compound, symmetry, theory, result
BaLaCuSe₃, P2₁/m, DFT-PBEsol, cell volume (Z = 2) 338.2 Å³
Li₂PbGeSe₂S₂, Fmm2, DFT-r2SCAN, unit cell volume 716.4 Å³; number of formula units Z 4
ZrRu₂Ge, Fm-3m, DFT-HSE06, volume of the unit cell (Z = 4) 240.4 Å³
BaAl₂Se₄, I422, PET-OMat-S+D3(BJ) (machine-learned potential), cell volume (14 atoms) 395.9 Å³
CuZn₃InS₅, C222₁, DFT-r2SCAN, cell volume 808.0 Å³; number of atoms in the cell 40
PdAu₄In, P-1, DFT-r2SCAN, conventional cell volume 105.5 Å³; number of formula units Z 1
Sr₂CdCl₄F₂, P-4m2, rev-vdW-DF2, volume of the unit cell (Z = 1) 202.9 Å³
CuZnO₂, P3m1, DFT (LDA), unit cell volume (Z = 1) 44.24 Å³; volume per atom 11.06 Å³
TiV2S4Se2, P-3m1, rVV10, conventional cell volume 175.3 Å³; number of formula units Z 1
ordered SnS₀.₈Se₀.₂, R-3m, DFT-PBEsol, unit cell volume (hexagonal axes) 724.8 Å³; number of atoms in the cell 30; volume per atom 24.16 Å³
WRh2Ir, Ama2, DFT-r2SCAN, unit cell volume (16 atoms) 226.7 Å³
LaAuAsH, P3m1, PET-MAD-S 1.6 (machine-learned potential), volume of the unit cell (4 atoms) 74.81 Å³
Li3MgGeP3, C2221, DFT-r2SCAN, unit-cell volume (Z = 4) 578.9 Å³; volume per atom 18.09 Å³
AlInNb₂O₈, P2, r2SCAN+D3(BJ)-ATM, cell volume 132.1 Å³; number of atoms in the cell 12
Be₂GeSiP₄, I-42m, HSE06+D3, volume of the unit cell 261.6 Å³; number of atoms in the cell 16
Ta₃In, Pm-3n, DFT-PBEsol, unit cell volume 145.8 Å³; number of formula units Z 2
Pb₂RuSnO₆, P4/mmm, MACE-MPA-0 (machine-learned potential), conventional cell volume 134.5 Å³; number of atoms in the cell 10; volume per atom 13.45 Å³
C6H17SbN2O5, P-1, MACE-MPA-0+D3(BJ) (machine-learned potential), conventional cell volume 574.9 Å³; number of formula units Z 2; volume per atom 9.272 Å³
ReTeSe, P-1, DFT-r2SCAN, conventional cell volume 296.6 Å³; number of formula units Z 4
In₄AlP₃Sb₂, Imm2, DFT-PBEsol, conventional cell volume 554.7 Å³; number of atoms in the cell 20
ordered Hf₀.₂₅Zr₀.₇₅, P6₃/mmc, DFT-PBEsol, conventional cell volume 178.0 Å³; number of atoms in the cell 8
Ba2AgInO4, P4/mmm, DFT-r2SCAN, unit cell volume (8 atoms) 148.7 Å³; volume per atom 18.59 Å³
Cd5SSeTe3, R3m, PET-OMat-S (machine-learned potential), "unit cell volume (hexagonal axes, 30 atoms) 986.1 Å³; volume per atom 32.87 Å³"
La₂NiRh₃Ga₄, P-4m2, DFT-r2SCAN, cell volume V 185.1 Å³; number of atoms in the cell 10